{"compound": "trigonal TcFe5", "space_group": "#164", "method": "phonons alone in PBEsol, with the spins held in order, at 300 K", "intrinsic (phonon-limited) resistivity ρ at 300 K [μΩ-cm]": 69.78, "phonon-limited electron MFP at 300 K [nm]": 2.7}